Simulation summary

With optB86b-vdW, we obtain for GaAl₂Zn₉ in P1̄, triclinic (remark: doubtful: it includes the strain energy of another functional's geometry) an energy of mixing from Zn3Al and Zn3Ga in the C2/m structure of 0.113 meV/atom.